Simulation summary

Crystal	Space group	Method	Remark	Result
tetragonal Fe$_{14}$GaSi	P4/mmm, #123	DFT-r2SCAN	-	largest local moment 2.95 Bohr magnetons; magnetization 2.25 T; absolute spin polarisation at the Fermi level 37 %; energy gain of the FM state over the most stable alternative spin configuration 49 meV per magnetic atom
tetragonal Fe$_5$GeB$_2$	I4/mcm, #140	DFT-r2SCAN	-	largest local moment 2.63 Bohr magnetons; magnetization 1.66 T; absolute spin polarisation at the Fermi level 44 %; energy gain of the FM state over the most stable alternative spin configuration 23 meV per magnetic atom
monoclinic MoNi$_4$P	P2$_1$/m, #11	DFT-r2SCAN	the magnetic order is undecided	largest local moment 0.84 Bohr magnetons; magnetization 0.26 T; absolute spin polarisation at the Fermi level 48 %; energy gain of the FM state over the most stable alternative spin configuration 0.0 meV per magnetic atom
rhombohedral copper metagermanate (CuGeO$_3$)	R$\bar{3}$, #148	r2SCAN+U	-	largest local moment 0.70 Bohr magnetons; magnetization 0.00 T; energy gain of the FM state over the most stable alternative spin configuration -32 meV per magnetic atom
Ba4ZnO	Cmcm	DFT-r2SCAN	-	largest local moment 0.23 Bohr magnetons; magnetization 0.00 T; absolute spin polarisation at the Fermi level 0.00 %; energy gain of the FM state over the most stable alternative spin configuration -11 meV per magnetic atom
orthorhombic ZnNiPtO$_4$	Imma, #74	r2SCAN+U	-	largest local moment 1.69 Bohr magnetons; magnetization 0.00 T; energy gain of the FM state over the most stable alternative spin configuration -4 meV per magnetic atom
Li3FeN2	Pmma	DFT-r2SCAN	-	largest local moment 3.21 Bohr magnetons; magnetization 0.00 T; energy gain of the FM state over the most stable alternative spin configuration -671 meV per magnetic atom
triclinic Gd$_2$Mg$_2$O$_5$	P$\bar{1}$, #2	DFT-r2SCAN	-	largest local moment 6.84 Bohr magnetons; magnetization 0.00 T; energy gain of the FM state over the most stable alternative spin configuration -4.9 meV per magnetic atom
triclinic Zn$_2$CrS$_4$	P1, #1	r2SCAN+rVV10	the magnetic order is undecided	largest local moment 2.79 Bohr magnetons; magnetization 0.26 T; absolute spin polarisation at the Fermi level 100 %; energy gain of the FM state over the most stable alternative spin configuration 0.0 meV per magnetic atom
monoclinic CoTi$_2$S$_4$	C2/m, #12	DFT-r2SCAN	-	largest local moment 1.76 Bohr magnetons; magnetization 0.00 T; absolute spin polarisation at the Fermi level 0.00 %; energy gain of the FM state over the most stable alternative spin configuration -26 meV per magnetic atom
monoclinic GaV$_2$O$_6$	Cm, #8	r2SCAN+U	the magnetic order is undecided	largest local moment 0.69 Bohr magnetons; magnetization 0.10 T; energy gain of the FM state over the most stable alternative spin configuration 0.0 meV per magnetic atom
tetragonal HfV$_2$Ga$_4$	I4/mmm, #139	DFT-r2SCAN	-	largest local moment 1.38 Bohr magnetons; magnetization 0.00 T; absolute spin polarisation at the Fermi level 0.00 %; energy gain of the FM state over the most stable alternative spin configuration -94 meV per magnetic atom
monoclinic ZrV$_2$Se$_4$	Cm, #8	r2SCAN+rVV10	-	largest local moment 2.25 Bohr magnetons; magnetization 0.00 T; energy gain of the FM state over the most stable alternative spin configuration -139 meV per magnetic atom
trigonal Mn$_2$TaV$_3$Sb$_2$Te$_4$	P$\bar{3}$m1, #164	r2SCAN+rVV10	-	largest local moment 4.19 Bohr magnetons; magnetization 0.25 T; absolute spin polarisation at the Fermi level 49 %; energy gain of the FM state over the most stable alternative spin configuration -91 meV per magnetic atom
GdRuO3	Pnma	DFT-HSE06	the magnetic order is undecided	largest local moment 6.86 Bohr magnetons; magnetization 0.00 T; energy gain of the FM state over the most stable alternative spin configuration -18 meV per magnetic atom
Zr6AlC4	Cmcm	DFT-r2SCAN	the magnetic order is undecided	largest local moment 0.05 Bohr magnetons; magnetization 0.02 T; absolute spin polarisation at the Fermi level 4 %